Calculated properties

Compound, Space group, Case, Theory, Remark, Average DOS within approximately ±0.4 eV of the Fermi level [states/eV per atom]
cubic NbBaO3, -, -, r²SCAN, -, 0.252
cubic AlCoRuHf, F-43m, "Ga_Al center, 1 in 8", HSE06, -, 0.033
Ba9TeSe2, C2/m, -, vdW-DF3-opt2, -, 1.315
monoclinic AlAu3Pd3Ni, C2, -, GGA-PBEsol, doubtful, 0.533